Computed values

Q: What does r²SCAN+rVV10 with HSE06 band edges give for the 2D heterostructure cadmium bromide/BiITe (remark: this method failed a lab check: barrier for holes)?
A: The hole barrier from the lower sheet into the upper is 2.11 eV.

Q: What does r²SCAN+U give for Cs₂Cr(NO₃)₅ (space group No. 154)?
A: The energy above hull is 0.0 meV/atom and the density is 2.90 g/cm³.

Q: What does r²SCAN+U give for Mn₂Au₂O₅ (space group No. 166)?
A: The density is 8.47 g/cm³, the energy above competing phases is 312 meV/atom and the states at Fermi level is 0.28 per eV per atom.

Task: estimate the HSE result for Ga₃AlN₄ (space group No. 8).
Answer: electronic permittivity 4.86, refractive index 2.20, birefringence 0.033, reflectance below the gap 0.141 and electronic polarisability 12.0 Å³ per formula unit

Task: estimate the r²SCAN+U result for the (0001) surface of Fe2BP3O12 (space group P63/m) (ending in Fe over 3 O).
Answer: outer atoms move out from slab middle (Fe) -0.68 Å

Task: estimate the r²SCAN+U result for NiNbO₃ (space group No. 2).
Answer: volume 11 Å³ per atom

Task: estimate the HSE06+D3 result for 1T-PtS2 (space group P-3m1) (+1.12% shear strain between [1-100] and [0001]).
Answer: theoretical smallest direct gap 1.730 eV, energy relative to the unstrained cell 0.127 meV/atom and shear stress 0.217 GPa

Q: What does r²SCAN give for Y₂IrGe (space group No. 11)?
A: The elastic constant (C46) is 2.1 GPa.

Task: estimate the r²SCAN result for Ca₆HgSn₂Te₉ (space group No. 162).
Answer: net moment 0.0 μB per atom

Q: What does r²SCAN give for Fe₂Rh₄InAl (space group No. 123)?
A: The states at the Fermi level is 0.41 per eV per atom.

Q: What does r²SCAN+U give for manganese(II) sulfite (space group No. 148)?
A: The field gradient Vzz (Mn) is -2.94 ×10²¹ V/m², the field gradient's asymmetry (Mn) is 0.77, the quadrupole coupling size (Mn) is 23.4 MHz, the highest NQR line (Mn) is 6.44 MHz, the field gradient Vzz (S) is -21.8 ×10²¹ V/m² and the field gradient's asymmetry (S) is 0.01.

Q: What does r²SCAN give for Co₂AuGe₄ (space group No. 166)?
A: The electrons per atom (filled shells, Co 3d) is 8.0, the band centre from the Fermi level (filled shells, Co 3d) is -1.76 eV, the electrons per atom (filled shells, Au 5d) is 9.5, the band centre from the Fermi level (filled shells, Au 5d) is -5.06 eV, the electrons per atom (filled shells, Ge 4s) is 1.5 and the band centre from the Fermi level (filled shells, Ge 4s) is -8.91 eV.

Task: estimate the r²SCAN result for a-Ta₈₀P₂₀ (remark: a learned potential made the glass).
Answer: density 14.6 g/cm³

Task: estimate the r²SCAN result for Fe₅Pd₂Pt₅ (space group No. 12).
Answer: resistivity times mean free path along worst axis 19.7 ×10⁻¹⁶ Ω m² and spin polarisation of current 64 %

Task: estimate the r²SCAN result for NaBaIr (space group No. 166).
Answer: nearest neighbours (Ir–Ir) 2.52 Å, nearest neighbours (Ba–Ir) 3.30 Å and nearest neighbours (Na–Na) 3.77 Å

Task: estimate the HSE06+SOC result for the cadmium telluride/Hg₀.₃₇₅Cd₀.₆₂₅Te interface on CdTe(001).
Answer: electron barrier from the first layer into the second -0.467 eV, hole barrier from the first layer into the second -0.197 eV, theoretical first layer's gap 1.266 eV and theoretical second layer's gap 0.603 eV